Calculated properties

Task: estimate the r2SCANh result for Ni4In2RhRuO12 (R3).
Answer: conventional cell volume (hexagonal axes) 630.0 Å³ and number of formula units Z 3

Task: estimate the HSE06+D3(BJ) result for Ca6SO2Cl6 (P-31m, No. 162).
Answer: conventional cell volume 326.7 Å³ and number of formula units Z 1

Task: estimate the HSE06 result for MoTaAlC (P63mc).
Answer: conventional cell volume 109.0 Å³ and number of formula units Z 2

Q: What does vdW-DF3-opt2 give for Cu2Pd3 (I4/mmm, No. 139)?
A: The conventional cell volume (10 atoms) is 136.3 Å³ and the volume per atom is 13.63 Å³.

Task: estimate the r2SCAN+rVV10 result for ordered Mg0.75Hg0.25Se (Pmn21, No. 31).
Answer: conventional cell volume 428.0 Å³ and number of atoms in the cell 16

Q: What does HSE06 give for Mg2CaSbAs (P3m1, No. 156)?
A: The conventional cell volume is 129.2 Å³ and the number of formula units Z is 1.

Task: estimate the r2SCAN result for Rh2Fe4Y (P42/mnm, No. 136).
Answer: conventional cell volume 218.0 Å³ and number of formula units Z 2

Task: estimate the EAM (force field) result for AgCo (Pm-3m, No. 221).
Answer: conventional cell volume (2 atoms) 28.40 Å³

Task: estimate the r2SCAN result for IrY2O6 (P21/c, No. 14).
Answer: conventional cell volume 234.5 Å³ and number of atoms in the cell 18

Task: estimate the optB88-vdW result for ordered Ba0.5Sr0.5ZrTe3 (P-6m2, No. 187).
Answer: conventional cell volume 348.2 Å³ and number of atoms in the cell 10

Task: estimate the WC result for Sr3Nb2ZrO9 (P-3m1).
Answer: conventional cell volume (Z = 1) 201.0 Å³

Q: What does PBE give for beta-V2Zn2O7?
A: The conventional cell volume is 287.2 Å³ and the number of atoms in the cell is 22.

Q: What does OFR2 give for Sc2BaKO6 (P4/mmm, No. 123)?
A: The conventional cell volume (10 atoms) is 142.9 Å³ and the volume per atom is 14.29 Å³.

Task: estimate the r2SCAN+U result for Rh2NiO4 (I41md, No. 109).
Answer: conventional cell volume (Z = 4) 308.3 Å³

Q: What does r2SCAN+rVV10 give for La2OSe2 (P21/c, No. 14)?
A: The conventional cell volume is 489.2 Å³, the number of formula units Z is 4 and the volume per atom is 24.46 Å³.

Task: estimate the MACE-MPA-0 (machine-learned potential) result for V2Hf3N5 (R-3m, No. 166).
Answer: conventional cell volume (hexagonal axes) 317.0 Å³ and number of atoms in the cell 30

Task: estimate the PET-OMat-S (machine-learned potential) result for YCaNa3Te4 (P-43m, No. 215).
Answer: conventional cell volume (9 atoms) 350.0 Å³ and volume per atom 38.89 Å³

Q: What does GAM give for Sn2In5 (C2/m, No. 12)?
A: The conventional cell volume (14 atoms) is 384.7 Å³ and the volume per atom is 27.48 Å³.

Task: estimate the HSE06 result for GaNaTe2 (P-4m2, No. 115).
Answer: conventional cell volume 137.2 Å³, number of atoms in the cell 4 and volume per atom 34.30 Å³

Task: estimate the PBEsol result for GaPrO3 (Pm-3m, No. 221).
Answer: conventional cell volume (5 atoms) 56.33 Å³

Task: estimate the vdW-DF-cx result for alpha-WC.
Answer: conventional cell volume 20.72 Å³ and number of atoms in the cell 2

Task: estimate the r2SCAN result for ordered Mg1.5Cd0.5Pd3Si (R3m, No. 160).
Answer: conventional cell volume (hexagonal axes, 36 atoms) 578.4 Å³

Task: estimate the r2SCAN+rVV10 result for InCuRb2Cl6 (Cmcm, No. 63).
Answer: conventional cell volume (40 atoms) 1016 Å³

Task: estimate the r2SCAN+rVV10 result for HgBaSe2 (Pmc21, No. 26).
Answer: conventional cell volume (16 atoms) 496.2 Å³

Q: What does r2SCAN give for ScSr4Ba (Amm2, No. 38)?
A: The conventional cell volume is 598.0 Å³, the number of atoms in the cell is 12 and the volume per atom is 49.83 Å³.

Task: estimate the r2SCAN result for SbSI (Pnma, No. 62).
Answer: conventional cell volume (12 atoms) 382.4 Å³

Q: What does r2SCAN give for IrCdRbBr4Cl2 (C2, No. 5)?
A: The conventional cell volume is 593.1 Å³ and the number of formula units Z is 2.

Q: What does PBEsol give for SrMg5SeS5 (P1)?
A: The conventional cell volume (Z = 1) is 232.6 Å³.

Q: What does PET-MAD-S 1.6 (machine-learned potential) give for wurtzite GaP (P63mc)?
A: The conventional cell volume (4 atoms) is 80.95 Å³ and the volume per atom is 20.24 Å³.

Q: What does PBEsol give for AlScN2 (R-3m, No. 166)?
A: The conventional cell volume (hexagonal axes) is 233.8 Å³ and the number of formula units Z is 6.

Q: What does r2SCAN+U give for FeCo2O4 (I41/amd, No. 141)?
A: The conventional cell volume is 290.6 Å³, the number of formula units Z is 4 and the volume per atom is 10.38 Å³.

Q: What does r2SCAN give for Ni3EuSm4C (Cmcm, No. 63)?
A: The conventional cell volume is 1652 Å³ and the number of formula units Z is 8.